Computed values

[SOGGA] orthorhombic TiV2NbO8 (titanium vanadium niobium oxide) in No. 21: net magnetic moment = 0.24 μB per atom
[r²SCAN+rVV10] triclinic F1 Sb2 W1 in No. 1: net magnetic moment = 0.00 μB per atom
[r²SCAN] tetragonal Y-Mg-Ga compound Y4Mg3Ga in No. 123: net magnetic moment = 0.10 μB per atom
[AM05] hexagonal Co-Ni-Ag compound CoNiAg2 in No. 187: net magnetic moment = 0.50 μB per atom
[r²SCAN+rVV10] hexagonal Y-Sn compound Y5Sn3 in No. 193 (remark: the magnetic order is undecided): net magnetic moment = 0.03 μB per atom
[r²SCAN] hexagonal Pr-Pd-Al compound PrPdAl in No. 189 (remark: 4f moments left out): net magnetic moment = 0.00 μB per atom
[r²SCAN+U] triclinic Co3 Fe4 O24 P6 in No. 2: net magnetic moment = 0.00 μB per atom
[r²SCAN] Na2AgPtO4 in P2/m: net magnetic moment = 0.00 μB per atom
[SCAN+rVV10] rhombohedral OsF6 (osmium fluoride) in No. 148: net magnetic moment = 0.29 μB per atom
[r²SCAN+U] Li4AlCr3O8 in P-1: net magnetic moment = 0.00 μB per atom
[r²SCAN+rVV10] cubic Cu3 Li3 P2 Se8 in No. 217: net magnetic moment = 0.00 μB per atom
[PBEsol] monoclinic Mg1 Mn2 S2 Se4 Zn3 in No. 8: net magnetic moment = 0.83 μB per atom